First-principles data

Within r²SCAN, FeIrNb6 (Pm-3) is found to have a mean atomic spin moment of iron including its induced spin density of 1.57 μB.

AgPdCl2F4 (P-1) was studied in r²SCAN, where its mean atomic spin moment of silver including its induced spin density equals 0.98 μB.

Within r2SCAN+U, Ba2CuMnO14P4 (P1) is found to have a mean atomic spin moment of copper including its induced spin density of 1 μB and a mean atomic spin moment of manganese including its induced spin density of 5 μB.

FeTi3Te6 (R-3) was studied in r²SCAN, where its mean atomic spin moment of iron including its induced spin density equals 1.96 μB.

Within r²SCAN, PbCu2MnCl8 (P-1) is found to have a mean atomic spin moment of manganese including its induced spin density of 2.99 μB.

Within r²SCAN, AgCa2IrO6 (P1) is found to have a mean atomic spin moment of silver including its induced spin density of 0.43 μB and a mean atomic spin moment of iridium including its induced spin density of 2.28 μB.

Within r²SCAN, FeGaV6 (Pm-3) is found to have a mean atomic spin moment of vanadium including its induced spin density of 0.36 μB and a mean atomic spin moment of iron including its induced spin density of 1.46 μB.

CoF6LiMg (P4_2nm) was studied in r2SCAN+U, where its mean atomic spin moment of cobalt including its induced spin density equals 4 μB.

Within r2SCAN+U, C2CrFrO6 (R-3) is found to have a mean atomic spin moment of chromium including its induced spin density of 3 μB.

CrO8V3Zn2 (R-3) was studied in r2SCAN+U, where its mean atomic spin moment of chromium including its induced spin density equals 3 μB and its mean atomic spin moment of vanadium including its induced spin density equals 2 μB.

Within r2SCAN+U, B4CuLi6O10 (P1) is found to have a mean atomic spin moment of copper including its induced spin density of 1 μB.

Within r²SCAN, F6FrMn2 (Fd-3m) is found to have a mean atomic spin moment of manganese including its induced spin density of 4.49 μB.

Within r2SCAN+U, F7RbVZr (Cmcm) is found to have a mean atomic spin moment of vanadium including its induced spin density of 3 μB.

Ag2F8Ir (C2/m) was studied in r²SCAN, where its mean atomic spin moment of silver including its induced spin density equals 0.60 μB and its mean atomic spin moment of iridium including its induced spin density equals 1.78 μB.

CrO8VW2 (Cmmm) was studied in r2SCAN+U, where its mean atomic spin moment of chromium including its induced spin density equals 3 μB, its mean atomic spin moment of vanadium including its induced spin density equals 2 μB and its mean atomic spin moment of tungsten including its induced spin density equals 1 μB.

Cs2F12Fe3Li (R-3m) was studied in r2SCAN+U, where its mean atomic spin moment of iron including its induced spin density equals 5 μB.